Computed values

At the r2SCAN level, intermetallic Mn$_{2}$Zn$_{6}$Ga (Fmmm) shows an energy above the convex hull of 35 meV atom⁻¹, a cohesion energy of 2.08 eV/atom, a density of states at the Fermi energy of 0.36 per eV per atom, a bare Sommerfeld coefficient of 7.65 mJ/(mol K²) and a density of 7.48 g/cm³. At the r2SCAN level, Ag2InBS4 (I-4) shows a constant-volume heat capacity at 50 K of 61.6 J/(mol K), a constant-volume heat capacity at 100 K of 103.2 J/(mol K), a constant-volume heat capacity at 200 K of 152.0 J/(mol K), a constant-volume heat capacity at 298 K of 172.8 J/(mol K), a constant-volume heat capacity at 600 K of 192.0 J/(mol K) and a constant-volume heat capacity at 1000 K of 196.8 J/(mol K). According to r2SCAN, intermetallic Mo$_{3}$Pb (Pm$\bar{3}$n) has a lowest zone-center optical phonon frequency (negative if imaginary) of 70.65 cm-1, a mean coefficient of linear thermal expansion at T = 300 K of 7.480 ppm/K, a mode-averaged Grüneisen parameter at T = 300 K of 2.106, a heat capacity at 300 K under constant pressure of 97.60 J/(mol K) and a S_298.15 of 135.64 J/(mol K). According to r²SCAN+rVV10, AgCuK4As2 (#12) has a constant-volume heat capacity at 50 K of 96.0 J/(mol K), a constant-volume heat capacity at 100 K of 157.6 J/(mol K), a constant-volume heat capacity at 200 K of 186.4 J/(mol K), a constant-volume heat capacity at 298 K of 193.6 J/(mol K), a constant-volume heat capacity at 600 K of 198.4 J/(mol K) and a constant-volume heat capacity at 1000 K of 199.2 J/(mol K). According to a learned potential, harmonic, on a structure that the potential relaxed and DFT didn't, GdBO3 (Pnma) has an upper edge divided by lower edge of the lowest-frequency gap in the phonon spectrum computed with a machine-learning force field (1 without a gap) of 1.49, a MLIP zero-point energy E$_{ZPE}$ of 93.8 meV atom⁻¹ and a S$_{vib}$ (298 K, MLIP) of 89.0 J/(mol K). At the r2SCAN level, Ta2Cr3Cu (P63/mmc) shows an energy above the convex hull of 114 meV atom⁻¹, a cohesion energy of 4.93 eV/atom, a density of states at the Fermi energy of 0.92 per eV per atom, a bare Sommerfeld coefficient of 12.96 mJ/(mol K²), a density of 11.82 g/cm³ and an energy of formation including the spin-orbit interaction of 0.107 eV/atom. At the r2SCAN level, Ti4WAu3 (P4/mmm) shows an energy above the convex hull of 67 meV atom⁻¹, a cohesion energy of 4.95 eV/atom, a density of states at the Fermi energy of 0.88 per eV per atom, a bare Sommerfeld coefficient of 16.56 mJ/(mol K²), a density of 11.9 g/cm³ and an energy of formation including the spin-orbit interaction of -0.357 eV/atom. At the PBEsol+DMFT level, intermetallic CoPtNi$_{3}$Al$_{3}$ (P4mm) shows a Sommerfeld coefficient γ of 11.960 mJ/(mol K²). According to r2SCAN, the calcium lanthanum aluminum silicide CaLaAl$_{2}$Si$_{2}$ (P$\bar{3}$m1) has an energy above the convex hull of 34 meV atom⁻¹, a cohesion energy of 4.32 eV/atom, a density of states at the Fermi energy of 0.42 per eV per atom, a bare Sommerfeld coefficient of 5.94 mJ/(mol K²) and a density of 3.51 g/cm³. According to r2SCAN, BaNiIrSi2 (I-4m2) has an energy above the convex hull of 89 meV atom⁻¹, a cohesion energy of 5.32 eV/atom, a density of states at the Fermi energy of 0.48 per eV per atom, a bare Sommerfeld coefficient of 5.70 mJ/(mol K²), a density of 7.32 g/cm³ and an energy of formation including the spin-orbit interaction of -0.679 eV/atom. At the r²SCAN+rVV10 level, amorphous Ta59Al41 oxide (remark: a learned potential made the glass) shows a phonon entropy at 300 K of 2.15 k_B per atom and an E$_{ZPE}$ of 78.9 meV atom⁻¹. At the r2SCAN level, ferroelectric RbH2PO4 (Fdd2) shows a constant-volume heat capacity at 50 K of 33.6 J/(mol K), a constant-volume heat capacity at 100 K of 58.4 J/(mol K), a constant-volume heat capacity at 200 K of 88.0 J/(mol K), a constant-volume heat capacity at 298 K of 109.6 J/(mol K), a constant-volume heat capacity at 600 K of 152.0 J/(mol K) and a constant-volume heat capacity at 1000 K of 175.2 J/(mol K). According to r²SCAN+U, RbCrS$_{2}$O$_{8}$ (P$\bar{3}$) has a phonon entropy at 50 K of 23 J/(mol K), a phonon entropy at 100 K of 67 J/(mol K), a phonon entropy at 200 K of 151 J/(mol K), a phonon entropy at 298 K of 221 J/(mol K), a phonon entropy at 600 K of 380 J/(mol K) and a phonon entropy at 1000 K of 518 J/(mol K). At the PET-OMAD-S (machine-learned potential) level, the calcium indium phosphide CaIn$_{2}$P$_{2}$ (R$\bar{3}$m) shows a S_298.15 of 167.10 J/(mol K). According to r2SCAN, La4PtZn3 (P4/mmm) has an energy above the convex hull of 42 meV atom⁻¹, a cohesion energy of 3.76 eV/atom, a density of states at the Fermi energy of 0.87 per eV per atom, a bare Sommerfeld coefficient of 16.40 mJ/(mol K²), a density of 7.57 g/cm³ and an energy of formation including the spin-orbit interaction of -0.529 eV/atom. At the PBEsol+DMFT level, intermetallic Co$_{5}$PdAl$_{6}$ (Cmmm) (+1% uniaxial strain along [010]) shows a Sommerfeld coefficient γ of 31.68 mJ/(mol K²).